Computed values

- tetragonal BaAgSeF (space group P4/nmm, #129), N atom occupying a Se lattice site: r2SCAN with HSE06 band edges zero-phonon line energy E_ZPL for capture of a hole by the defect with charge -1 1.24 eV, E_rel (h⁺ capture at q = -1) 0.70 eV, mean energy of the phonons coupled to hole capture by a centre of charge -1 9 meV, S (Huang–Rhys, lower bound) for h⁺ capture at q = -1 76.3, classical barrier ΔE_b for non-radiative hole capture in the -1 charge state 0.11 eV, E_em (radiative h⁺ capture, initial charge -1) 0.54 eV
- U2SbN2 (space group I4/mmm): DFT-r2SCAN ρ_calc 11.04 g/cm^3, decomposition energy ΔE_d (compound minus competing phases) -167 meV per atom, cohesive energy 6.10 eV atom⁻¹, density of states at the Fermi energy 0.47 per eV per atom [observed: density 11.116 g/cm³ ((Na0.25Bi0.75)2O2Cl type, X-ray density)]
- CuAuSe4 (space group P21/m): DFT-r2SCAN electron density-of-states effective mass 0.61 m_0, N_c at 300 K 1.2e+19 cm⁻³, splitting between the lowest and second-lowest conduction bands 0.84 eV, effective mass of holes 0.57 m_0, m*_DOS,h 0.91 m_0, effective density of states at the valence band edge at 300 K 2.2e+19 cm⁻³
- P-3m1 CaI2(0001) on F-43m GaAs(110): r2SCAN+rVV10 with HSE06 band edges valence-band edge of CaI2 above that of GaAs -1.85 eV, conduction-band edge of CaI2 above that of GaAs 1.12 eV
- RaLaZnAmO5 (space group Fmmm): DFT-r2SCAN E_f -2.9 eV atom⁻¹
- orthorhombic La3Pt5Si (space group Imma, #74): DFT-r2SCAN absorption cross section per unit volume of a small sphere in water from 400 to 700 nm 15 μm²/μm³, absorption cross section per unit volume of a small sphere in water from 700 to 1350 nm 5.2 μm²/μm³
- L12 PtNi3 (space group Pm-3m, #221), Sc atom occupying a Pt lattice site, 1/8 substitution: DFT-r2SCAN (remark: doubtful: it includes the strain energy of another functional's geometry) substitution energy -0.6 eV
- tetragonal ZnInGaSe4 (space group I-4, #82): r2SCAN+rVV10 E_f -0.7 eV atom⁻¹